DFT results

At the r²SCAN level, Fe₂CoSnC (space group #65) shows a Fe 3d partial density of states at the Fermi level per eV per Fe atom of 0.50, a Co 3d partial density of states at the Fermi level per eV per Co atom of 0.80, a Sn 5s partial density of states at the Fermi level per eV per Sn atom of 0.009, a Sn 5p partial density of states at the Fermi level per eV per Sn atom of 0.087 and a C 2p partial density of states at the Fermi level per eV per C atom of 0.11. At the r2SCAN+U level, RbNi₂F₆ (space group #227) shows a Ni 3d partial density of states at the Fermi level per eV per Ni atom of 0.32 and a F 2p partial density of states at the Fermi level per eV per F atom of 0.13. At the r²SCAN level, YRhGe (space group #62) shows an Y 4d partial density of states at the Fermi level per eV per Y atom of 0.42, a Rh 4d partial density of states at the Fermi level per eV per Rh atom of 0.38, a Ge 4s partial density of states at the Fermi level per eV per Ge atom of 0.024 and a Ge 4p partial density of states at the Fermi level per eV per Ge atom of 0.30. At the r²SCAN level, Ca₂Ir₂InAl₃ (space group #8) shows a Ca 3d partial density of states at the Fermi level per eV per Ca atom of 0.31, an Ir 5d partial density of states at the Fermi level per eV per Ir atom of 0.39, an In 5s partial density of states at the Fermi level per eV per In atom of 0.051, an In 5p partial density of states at the Fermi level per eV per In atom of 0.47 and an Al 3p partial density of states at the Fermi level per eV per Al atom of 0.44. According to r²SCAN, Ti6PtGa5 (space group Immm) has a Ti 3d partial density of states at the Fermi level per eV per Ti atom of 0.94, a Pt 5d partial density of states at the Fermi level per eV per Pt atom of 0.38, a Ga 4s partial density of states at the Fermi level per eV per Ga atom of 0.020 and a Ga 4p partial density of states at the Fermi level per eV per Ga atom of 0.17. At the r²SCAN level, HfZrTiNi2Pd2As4 (space group Pm) shows a Hf 5d partial density of states at the Fermi level per eV per Hf atom of 0.20, a Zr 4d partial density of states at the Fermi level per eV per Zr atom of 0.29, a Ti 3d partial density of states at the Fermi level per eV per Ti atom of 0.36, a Ni 3d partial density of states at the Fermi level per eV per Ni atom of 0.17, a Pd 4d partial density of states at the Fermi level per eV per Pd atom of 0.062 and an As 4s partial density of states at the Fermi level per eV per As atom of 0.004. At the r²SCAN level, WMo (space group Imma) shows a W 5d partial density of states at the Fermi level per eV per W atom of 0.33 and a Mo 4d partial density of states at the Fermi level per eV per Mo atom of 0.44. At the r²SCAN level, Ba2HfVS6 (space group Fm-3m) shows a Ba 5d partial density of states at the Fermi level per eV per Ba atom of 0.093, a Hf 5d partial density of states at the Fermi level per eV per Hf atom of 0.076, a V 3d partial density of states at the Fermi level per eV per V atom of 2.77 and a S 3p partial density of states at the Fermi level per eV per S atom of 0.50. According to r²SCAN, Cu2PtGa (space group Pmmn) has a Cu 3d partial density of states at the Fermi level per eV per Cu atom of 0.10, a Pt 5d partial density of states at the Fermi level per eV per Pt atom of 0.25, a Ga 4s partial density of states at the Fermi level per eV per Ga atom of 0.077 and a Ga 4p partial density of states at the Fermi level per eV per Ga atom of 0.34. According to r²SCAN, Ti₅NiSb₃ (space group #193) has a Ti 3d partial density of states at the Fermi level per eV per Ti atom of 0.91, a Ni 3d partial density of states at the Fermi level per eV per Ni atom of 0.52, a Sb 5s partial density of states at the Fermi level per eV per Sb atom of 0.009 and a Sb 5p partial density of states at the Fermi level per eV per Sb atom of 0.077. According to r2SCAN+rVV10, Cr₃Te₄ (space group #12) has a Cr 3d partial density of states at the Fermi level per eV per Cr atom of 0.39, a Te 5s partial density of states at the Fermi level per eV per Te atom of 0.039 and a Te 5p partial density of states at the Fermi level per eV per Te atom of 0.19. At the r²SCAN level, Rh₂NbSn (space group #139) shows a Rh 4d partial density of states at the Fermi level per eV per Rh atom of 0.55, a Nb 4d partial density of states at the Fermi level per eV per Nb atom of 0.88, a Sn 5s partial density of states at the Fermi level per eV per Sn atom of 0.007 and a Sn 5p partial density of states at the Fermi level per eV per Sn atom of 0.20. At the r²SCAN level, CsBa2Mn2H11 (space group I4/mmm) shows a Ba 5d partial density of states at the Fermi level per eV per Ba atom of 0.22, a Mn 3d partial density of states at the Fermi level per eV per Mn atom of 0.22 and a H 1s partial density of states at the Fermi level per eV per H atom of 0.046. At the r²SCAN level, W2Ru3Ir3 (space group Pm) shows a W 5d partial density of states at the Fermi level per eV per W atom of 0.19, a Ru 4d partial density of states at the Fermi level per eV per Ru atom of 0.51 and an Ir 5d partial density of states at the Fermi level per eV per Ir atom of 0.32. According to r²SCAN, Dy₆Ni₂Sn (space group #71) has a Dy 5d partial density of states at the Fermi level per eV per Dy atom of 0.87, a Ni 3d partial density of states at the Fermi level per eV per Ni atom of 0.40, a Sn 5s partial density of states at the Fermi level per eV per Sn atom of 0.035 and a Sn 5p partial density of states at the Fermi level per eV per Sn atom of 0.27. According to r2SCAN+rVV10, V₃(P₂S₆)₂ (space group #5) has a V 3d partial density of states at the Fermi level per eV per V atom of 1.23, a P 3p partial density of states at the Fermi level per eV per P atom of 0.015 and a S 3p partial density of states at the Fermi level per eV per S atom of 0.083. At the r²SCAN level, BaLa₂Ni₄Ga₂ (space group #12) shows a Ba 5d partial density of states at the Fermi level per eV per Ba atom of 0.46, a La 5d partial density of states at the Fermi level per eV per La atom of 0.82, a La 4f partial density of states at the Fermi level per eV per La atom of 0.074, a Ni 3d partial density of states at the Fermi level per eV per Ni atom of 0.52, a Ga 4s partial density of states at the Fermi level per eV per Ga atom of 0.029 and a Ga 4p partial density of states at the Fermi level per eV per Ga atom of 0.56. At the r²SCAN level, HfVRu2 (space group Fm-3m) shows a Hf 5d partial density of states at the Fermi level per eV per Hf atom of 0.16, a V 3d partial density of states at the Fermi level per eV per V atom of 0.81 and a Ru 4d partial density of states at the Fermi level per eV per Ru atom of 0.31. At the r²SCAN level, Hf₂NbSn (space group #123) shows a Hf 5d partial density of states at the Fermi level per eV per Hf atom of 0.58, a Nb 4d partial density of states at the Fermi level per eV per Nb atom of 0.80, a Sn 5s partial density of states at the Fermi level per eV per Sn atom of 0.016 and a Sn 5p partial density of states at the Fermi level per eV per Sn atom of 0.26. According to r²SCAN, LaMg₁₆Al₁₂ (space group #160) has a La 5d partial density of states at the Fermi level per eV per La atom of 0.76, a La 4f partial density of states at the Fermi level per eV per La atom of 0.097 and an Al 3p partial density of states at the Fermi level per eV per Al atom of 0.27. According to r²SCAN, TiPdAu₄ (space group #12) has a Ti 3d partial density of states at the Fermi level per eV per Ti atom of 1.39, a Pd 4d partial density of states at the Fermi level per eV per Pd atom of 0.30 and an Au 5d partial density of states at the Fermi level per eV per Au atom of 0.073. According to r²SCAN, Zr₂Ru₅ZnB₂ (space group #127) has a Zr 4d partial density of states at the Fermi level per eV per Zr atom of 0.48, a Ru 4d partial density of states at the Fermi level per eV per Ru atom of 1.02, a Zn 3d partial density of states at the Fermi level per eV per Zn atom of 0.069 and a B 2p partial density of states at the Fermi level per eV per B atom of 0.12. According to r²SCAN, CaLaPd₅Si₂ (space group #123) has a Ca 3d partial density of states at the Fermi level per eV per Ca atom of 0.42, a La 5d partial density of states at the Fermi level per eV per La atom of 0.28, a La 4f partial density of states at the Fermi level per eV per La atom of 0.045, a Pd 4d partial density of states at the Fermi level per eV per Pd atom of 0.21 and a Si 3p partial density of states at the Fermi level per eV per Si atom of 0.58. At the r²SCAN level, Mg₃Au₂Bi (space group #123) shows an Au 5d partial density of states at the Fermi level per eV per Au atom of 0.040, a Bi 6s partial density of states at the Fermi level per eV per Bi atom of 0.033 and a Bi 6p partial density of states at the Fermi level per eV per Bi atom of 0.47. According to r²SCAN, LaCu₁₀In (space group #47) has a La 5d partial density of states at the Fermi level per eV per La atom of 0.95, a La 4f partial density of states at the Fermi level per eV per La atom of 0.089, a Cu 3d partial density of states at the Fermi level per eV per Cu atom of 0.10, an In 5s partial density of states at the Fermi level per eV per In atom of 0.12 and an In 5p partial density of states at the Fermi level per eV per In atom of 0.74. At the r²SCAN level, SrNb₅O₈ (space group #83) shows a Sr 4d partial density of states at the Fermi level per eV per Sr atom of 0.022, a Nb 4d partial density of states at the Fermi level per eV per Nb atom of 0.28 and an O 2p partial density of states at the Fermi level per eV per O atom of 0.034. According to r²SCAN, NbNi2Pt6 (space group C2/m) has a Nb 4d partial density of states at the Fermi level per eV per Nb atom of 0.41, a Ni 3d partial density of states at the Fermi level per eV per Ni atom of 0.95 and a Pt 5d partial density of states at the Fermi level per eV per Pt atom of 0.52. According to r²SCAN, TmZn₅ (space group #194) has a Tm 5d partial density of states at the Fermi level per eV per Tm atom of 0.71 and a Zn 3d partial density of states at the Fermi level per eV per Zn atom of 0.007. According to r²SCAN, CaIr₂GeSi (space group #107) has a Ca 3d partial density of states at the Fermi level per eV per Ca atom of 0.19, an Ir 5d partial density of states at the Fermi level per eV per Ir atom of 0.23, a Ge 4s partial density of states at the Fermi level per eV per Ge atom of 0.029, a Ge 4p partial density of states at the Fermi level per eV per Ge atom of 0.19 and a Si 3p partial density of states at the Fermi level per eV per Si atom of 0.14. At the r²SCAN level, BaNi₃Zn₂ (space group #191) shows a Ba 5d partial density of states at the Fermi level per eV per Ba atom of 0.34, a Ni 3d partial density of states at the Fermi level per eV per Ni atom of 0.37 and a Zn 3d partial density of states at the Fermi level per eV per Zn atom of 0.008. According to r²SCAN, 6H-CaAlSi has a Ca 3d partial density of states at the Fermi level per eV per Ca atom of 0.46, an Al 3p partial density of states at the Fermi level per eV per Al atom of 0.19 and a Si 3p partial density of states at the Fermi level per eV per Si atom of 0.16. According to r²SCAN, Zr2Co3Ga5 (space group Ibam) has a Zr 4d partial density of states at the Fermi level per eV per Zr atom of 0.53, a Co 3d partial density of states at the Fermi level per eV per Co atom of 0.42, a Ga 4s partial density of states at the Fermi level per eV per Ga atom of 0.011 and a Ga 4p partial density of states at the Fermi level per eV per Ga atom of 0.12.